Calculated properties

## CaCdAsH [P63mc]
r²SCAN results
unit cell volume (8 atoms): 161.8 Å³

## Al3Ti3C5 [P6_3/mmc]
GGA-PBEsol results
unit cell volume: 232.1 Å³
number of formula units Z: 2
volume per atom: 10.55 Å³